First-principles data

YInSc8Ga2N12 (C2/m, no. 12) by PET-MAD-S 1.6 (machine-learned potential) => cell volume V 549.4 Å³, number of formula units Z 2, volume per atom 11.45 Å³
Os4Al (I4/m, no. 87) by PBEsol => unit-cell volume 139.0 Å³, number of formula units Z 2
MgCdF4 (I41/a, no. 88) by r²SCAN => unit cell volume 290.2 Å³, number of formula units Z 4
CdHgTe2 (R3m, no. 160) by PBEsol => cell volume (hexagonal axes, 12 atoms) 410.7 Å³